DFT results

nickel boride Ni$_{37}$B$_{36}$ (C2)
functional: r2SCAN
magnetic moment: 0.00 μB per formula unit

β-anhydrous magnesium sulfate
functional: r2SCAN
magnetic moment: 0.00 μB per formula unit

Ti6RhGa (Pmna)
functional: r2SCAN
remark: the magnetic order is undecided
magnetic moment: 0.71 μB per formula unit

barium iridium oxide Ba$_3$Ir$_2$O$_9$ (P6$_3$/mmc)
functional: HSE06
remark: the magnetic order is undecided
magnetic moment: 0.00 μB per formula unit

hafnium nitride Hf$_6$N (P$\bar{3}$1m)
functional: r2SCAN+rVV10
magnetic moment: 0.00 μB per formula unit

LaSbOSe$_2$ (P2$_1$/m)
functional: r2SCAN
magnetic moment: 0.00 μB per formula unit

manganese beryllium silicide Mn$_7$Be$_4$Si$_{10}$ (I4/mmm)
functional: PBEsol
remark: the magnetic order is undecided
magnetic moment: 1.08 μB per formula unit

intermetallic TiCo$_6$Al (Fm$\bar{3}$m)
functional: r2SCAN
magnetic moment: 7.27 μB per formula unit

C$_5$H$_7$ClN$_2$NiO$_4$ (Pna2$_1$)
functional: r2SCAN+rVV10
magnetic moment: 1.0 μB per formula unit

Ag15BiAl16Te8S24 (P1)
functional: r2SCANh
magnetic moment: 0.00 μB per formula unit

FeNi2ZnN (P4/mmm)
functional: OFR2
remark: other calculations of this phase find no net moment
magnetic moment: 1.81 μB per formula unit

barium vanadium selenide Ba$_2$V$_2$Se$_5$ (I4/mmm)
functional: r2SCAN
magnetic moment: 5.15 μB per formula unit

Y3Ge5 (Fdd2)
functional: r2SCAN
magnetic moment: 0.00 μB per formula unit

LaY2Fe9 (R-3m)
functional: SOGGA
magnetic moment: 15.65 μB per formula unit

Eu$_2$Cl$_3$F (Pn$\bar{3}$m)
functional: PBE
remark: another spin order may be lower
magnetic moment: 14.00 μB per formula unit

As2Se2S (R-3m)
functional: r2SCAN+rVV10
magnetic moment: 0.00 μB per formula unit